Simulation summary

formula; symmetry; method; visible light transmittance of a film 10 nm thick [%]
tetragonal CaGa4; #139; r²SCAN; 13